Simulation summary

crystal & symmetry & system & functional & distance from yttrium to the furthest atom in its first coordination sphere [angstrom] & perpendicular strain ε⊥ along the (010) normal [%] \\
\hline
monoclinic Y2O3 & C2/m & +1.5% biaxial strain in the (010) plane & DFT-r2SCAN & 2.776 & -1.131 \\